Simulation summary

Li2MgO2 (P-3m1) | r²SCAN | volume: 8.4 Å³/atom
MnFeScRhO6 (P3m1) | r2SCAN+U, by a search for non-collinear orders | net magnetic moment (non-collinear calculation): 0.33 μB per formula unit
NpFe2Si2 (I4/mmm) | r²SCAN | unscreened free-carrier plasma energy ħω_p: 2.29 eV | lowest plasmon excitation energy: 16.80 eV | percentage of solar radiation absorbed by an opaque slab: 47 % | fraction of daylight transmitted by a 10-nm-thick film: 29 % | mean imaginary dielectric constant ε₂ due to interband transitions at wavelengths of 800 to 2500 nm: 36
HfZnGaAl (Pmmm) | r²SCAN | reflectance at 450 nm: 55 % | reflectance at 550 nm: 54 % | reflectance at 633 nm: 49 % | reflectance at 650 nm: 48 %
RbHoSe2 (R-3m) | r2SCAN+rVV10 | rubidium 4p occupation number per atom: 6.0 | DOS-weighted average of E − E_VBM over occupied Rb 4p states: -10.56 eV | holmium 5d occupation number per atom: 1.8 | selenium 4p occupation number per atom: 4.9 | DOS-weighted average of E − E_VBM over occupied Se 4p states: -1.59 eV
SrS2 (strontium disulfide) (I4/mcm), Se substitutional on S (Se_S) | HSE | acceptor level (0/-) above Ev: 2.06 eV | acceptor level (0/-) below Ec: 0.29 eV | double acceptor level (-/2-) above Ev: 2.25 eV | double acceptor level (-/2-) below Ec: 0.11 eV
Mg2CdO3 (P-3m1), -1.6% biaxial strain in the (10-10) plane | r²SCAN | volume: 10.3 Å³/atom
K3PrNd2S6 (C2/m) | r2SCAN+rVV10 | hole eff. mass (a direction): 0.71 m0 | b-axis hole mass mh,b: 0.71 m0 | hole effective mass mh* normal to the (001) plane: 3.3 m0